MnLi6N4 in P-43m, no. 215 by r2SCAN → cell volume V (11 atoms) 110.6 Å³
Li2SeO4 in Fddd by r2SCAN+D4 → cell volume V 617.1 Å³, number of atoms in the cell 56
AlIrTiSr in F-43m, no. 216 by PET-OMat-S (machine-learned potential) → cell volume V 295.5 Å³, number of formula units Z 4
Al8Co2Ni2W3Ru in Fmmm, no. 69 by r2SCAN → cell volume V (64 atoms) 839.8 Å³
SnBeAg2S4 in I-4, no. 82 by r2SCAN+rVV10 → cell volume V (16 atoms) 334.6 Å³, volume per atom 20.91 Å³
Ni5CuSc2Ge in Cm, no. 8 by r2SCAN → cell volume V (Z = 2) 241.1 Å³
PtSbP in P213 by r2SCANh → cell volume V (Z = 4) 226.6 Å³
MgRh6P4 in P-6m2 by PET-MAD-S 1.6 (machine-learned potential) → cell volume V (Z = 1) 151.2 Å³
lithium metagallate (LiGaO2) in Cmmm, no. 65 by SevenNet-l3i5 (machine-learned potential) → cell volume V 185.9 Å³, number of atoms in the cell 16, volume per atom 11.62 Å³
CrScSi3 in Cmmm, no. 65 by PBE → cell volume V (Z = 4) 321.4 Å³
Zn2Ca3P4 in C2/m, no. 12 by r2SCAN → cell volume V (18 atoms) 365.5 Å³
Al2GaN3 in P6_3mc, no. 186 by MACE-MPA-0+D3(BJ) (machine-learned potential) → cell volume V 129.4 Å³, number of atoms in the cell 12
TiHfSi2 in C2, no. 5 by r2SCAN → cell volume V 127.2 Å³, number of formula units Z 2
Zn6Mo in Fm-3m, no. 225 by r2SCAN → cell volume V 442.6 Å³, number of formula units Z 4
LiNbO3-type ZnSnO3 in R3c by BEEF-vdW → cell volume V (hexagonal axes) 356.2 Å³, number of atoms in the cell 30
potassium antimony hexafluoride (KSbF6) in R-3, no. 148 by PBEsol (remark: doubtful: two programs disagree under PBEsol) → cell volume V (hexagonal axes) 376.0 Å³, number of formula units Z 3
B2NP in R3m, no. 160 by HSE06 → cell volume V (hexagonal axes) 104.1 Å³, number of atoms in the cell 12
Al2BeSe4 in I-4, no. 82 by r2SCAN+rVV10 → cell volume V (14 atoms) 309.3 Å³, volume per atom 22.09 Å³
CuIrO2 in Pmmm by r2SCAN → cell volume V (Z = 1) 45.80 Å³
Sn3Sr4O10 in I4/mmm, no. 139 by r2SCAN → cell volume V 475.0 Å³, number of formula units Z 2
BiPd2Y in Pm-3m, no. 221 by r2SCAN → cell volume V 339.8 Å³, number of atoms in the cell 16, volume per atom 21.24 Å³
Ir4YMg in F-43m, no. 216 by rVV10 → cell volume V 431.6 Å³, number of formula units Z 4
cupric selenide (CuSe) in P4_2/mmc, no. 131 by PBE → cell volume V 86.66 Å³, number of atoms in the cell 4
YScS3 in Pnma by r2SCAN → cell volume V (Z = 4) 426.0 Å³